Computed values

Task: estimate the r²SCAN+rVV10 result for tetragonal Hg$_{2}$Mg$_{3}$Se$_{5}$ (space group I$\bar{4}$m2, #119).
Answer: d$_{h}$ 0.0 pC/N, maximum shear-mode piezoelectric charge coefficient 14.0 pC/N, maximum thickness-shear electromechanical coupling coefficient k² 4.2 % and thin-film sensor figure of merit (FOM) under substrate clamping 3.3 GV/m

Q: What does HSE06 with spin–orbit coupling give for valence-band holes in spinel O$_{4}$Rh$_{2}$Zn?
A: The Seebeck coefficient α for a doping density of 1e+18/cm³ at 600 K is 845 uV/K, the Seebeck coefficient α for a doping density of 1e+19/cm³ at 600 K is 647 uV/K, the Seebeck coefficient α for a doping density of 1e+20/cm³ at 600 K is 449 uV/K and the Seebeck coefficient α for a doping density of 1e+21/cm³ at 600 K is 254 uV/K.

Task: estimate the PBEsol result for rhombohedral FeTe$_{6}$Ti$_{3}$ (space group R$\bar{3}$, #148).
Answer: bulk elastic modulus 70 GPa

Q: What does r²SCAN give for BiScSbO6 (space group P-31c)?
A: The zz component of the Bi electric-field-gradient tensor in its principal axis system is -2.50 ×10²¹ V/m², the η of the EFG at Bi is 0.00, the abs(C$_{Q}$) for Bi is 25.5 MHz, the highest Bi NQR frequency is 4.25 MHz, the zz component of the Sc electric-field-gradient tensor in its principal axis system is 3.20 ×10²¹ V/m² and the η of the EFG at Sc is 0.00.

Q: What does r²SCAN give for tetragonal Au$_{3}$Ba$_{2}$Ge$_{4}$Mg (space group P$\bar{4}$m2, #115)?
A: The zz component of the Ba electric-field-gradient tensor in its principal axis system is 5.38 ×10²¹ V/m², the η of the EFG at Ba is 0.19, the abs(C$_{Q}$) for Ba is 30.7 MHz, the highest Ba NQR frequency is 15.4 MHz, the zz component of the Mg electric-field-gradient tensor in its principal axis system is -0.71 ×10²¹ V/m² and the η of the EFG at Mg is 0.00.

Task: estimate the r²SCAN+rVV10 result for rhombohedral CaCN$_{2}$ (01$\bar{1}$2) grown on brownmillerite-type Ca$_{2}$Al$_{2}$O$_{5}$ (010).
Answer: work of separation (WoS) 1.40 J/m2, shortest film–substrate distance 1.92 Å and interfacial dipole shift -0.829 eV

Q: What does r²SCAN give for Fr4TiSe4 (space group I-42m)?
A: The r2SCAN band gap before spin-orbit correction is 2.43 eV.

Q: What does r²SCAN+U give for Ba2LaTi2O7 (space group I4/mmm)?
A: The 3d orbital population per Ti atom (occupied states) is 2.0, the mean energy of the filled titanium 3d states measured from the Fermi level is -5.18 eV, the 2p orbital population per O atom (occupied states) is 5.0 and the mean energy of the filled oxygen 2p states measured from the Fermi level is -5.16 eV.

Q: What does LDA give for trigonal AlB$_{2}$NSb$_{2}$ (space group P3m1, #156) (remark: without LO-TO splitting)?
A: The top zone-centre optical mode is 843 cm⁻¹.

Task: estimate the r²SCAN+rVV10 with HSE06 band edges result for $\mathrm{O_{Te}}$ in rock-salt PbTe (at the chemical potential limit most favorable to the defect).
Answer: formation energy at the VBM for charge state +2 1.79 eV, formation energy at the VBM for charge state 0 1.13 eV, formation energy at the VBM for charge state -1 2.40 eV and formation energy at the VBM for charge state -2 3.33 eV

Q: What does r²SCAN with HSE06 band edges give for $\mathrm{Ga_{i}}$ in monoclinic Ga$_{4}$O$_{8}$Si (space group C2/m, #12) (remark: further charges may be stable)?
A: The zero-phonon line energy E$_{ZPL}$ for capture of a hole by the defect with charge +1 is 2.72 eV, the relaxation energy for hole capture in charge state +1 is 1.53 eV, the ⟨ħω⟩ (h⁺ capture, initial q = +1) is 50 meV, the HR factor S, lower limit (h⁺ capture, charge state +1) is 30.9, the classical nonradiative hole-trapping barrier (defect charge +1 before capture) is 0.23 eV and the vertical emission energy for radiative hole capture by the +1 state is 1.19 eV.

Q: What does r²SCAN shifted to the HSE06 gap give for monoclinic Ag$_{2}$Cr$_{2}$O$_{7}$ (space group C2/m, #12)?
A: The theoretical onset energy in excess of the band gap E$_{g}$ is 0.16 eV, the optical absorption edge at 10 μm⁻¹ (direct transitions only) is 2.19 eV, the coefficient of direct absorption for 589 nm light is 0.00 per μm and the ideal PCE at 0.5 μm absorber thickness (direct transitions only) is 18.0 %.

Q: What does r²SCAN give for C15 NbCo2 (space group Fd-3m)?
A: The zz component of the Nb electric-field-gradient tensor in its principal axis system is 0.00 ×10²¹ V/m², the zz component of the Co electric-field-gradient tensor in its principal axis system is -3.80 ×10²¹ V/m², the η of the EFG at Co is 0.00, the abs(C$_{Q}$) for Co is 38.6 MHz and the highest Co NQR frequency is 8.27 MHz.

Q: What does HSE06 give for tetragonal CdMgP$_{4}$Si$_{2}$ (space group I$\bar{4}$, #82)?
A: The theoretical minimum vertical band gap is 2.138 eV.

Q: What does r²SCAN+U give for cubic CaCu$_{3}$Ga$_{2}$Nb$_{2}$O$_{12}$ (space group Pn$\bar{3}$, #201)?
A: The formation energy from the elements is -2.20 eV per atom.

Task: estimate the PBEsol result for TaAuPtNi (space group I-4m2).
Answer: bulk resistivity at room temperature 44.5 μΩ-cm